CsF₅Li₄ [P-42m, #111] by GGA-PBE -> formation energy -2.83 eV/atom
Lu₃Pd₈Zr₄ [I4/mmm, #139] by r²SCAN -> formation energy -0.79 eV/atom
NbRuSi [F-43m, #216] by PET-OMAD-S (machine-learned potential) -> formation energy -0.33 eV/atom
Ba2MgGa3 [Cm] by r²SCAN -> formation energy -0.42 eV/atom